Simulation summary

At the SevenNet-0 (machine-learned potential) level, In5N2P2As in I-4m2 shows a cell volume (20 atoms) of 450.5 Å³ and a volume per atom of 22.52 Å³.
According to r2SCAN, BiAlB2O6 in No. 148 has a cell volume (hexagonal axes) of 305.7 Å³, a number of atoms in the cell of 30 and a volume per atom of 10.19 Å³.
At the optB88-vdW level, AsNS2F6 in No. 12 shows a cell volume of 303.4 Å³ and a number of atoms in the cell of 20.
At the r2SCAN level, Sn2AlLa2 in No. 12 shows a cell volume of 589.0 Å³ and a number of atoms in the cell of 20.
At the r2SCAN level, BiLaCaTe in No. 160 shows a cell volume (hexagonal axes, Z = 3) of 421.9 Å³.
At the r2SCAN level, Sc2SrO2 in No. 166 shows a cell volume (hexagonal axes) of 237.9 Å³ and a number of atoms in the cell of 15.
At the WC level, Ru3HfC in No. 221 shows a cell volume of 66.29 Å³ and a number of formula units Z of 1.
At the r2SCAN level, CaSr2SbO6 in No. 14 shows a cell volume of 286.8 Å³ and a number of atoms in the cell of 20.
According to HSE06, SnLa2O5 in No. 62 has a cell volume of 491.5 Å³ and a number of formula units Z of 4.
According to optB88-vdW, Au3AsSeS2 in No. 8 has a cell volume (14 atoms) of 326.5 Å³ and a volume per atom of 23.32 Å³.
According to MACE-MPA-0 (machine-learned potential), NbScPb2O6 in No. 123 has a cell volume of 139.5 Å³, a number of atoms in the cell of 10 and a volume per atom of 13.95 Å³.
At the r2SCAN+rVV10 level, CdRb2Cl4 in No. 139 shows a cell volume of 431.2 Å³, a number of formula units Z of 2 and a volume per atom of 30.80 Å³.
At the PBE level, InGaSb2 in P3m1 shows a cell volume (8 atoms) of 266.2 Å³.
According to r2SCAN+rVV10, InGe4SeI2 in No. 164 has a cell volume of 462.7 Å³ and a number of atoms in the cell of 16.
At the vdW-DF3-opt2 level, OsSe2 in No. 205 shows a cell volume of 214.7 Å³ and a number of atoms in the cell of 12.
At the PET-MAD-S 1.6 (machine-learned potential) level, AuBiF6 in No. 71 (remark: doubtful: it relaxed to a cell whose proportions differ from the given one's by over 8%) shows a cell volume (16 atoms) of 340.5 Å³.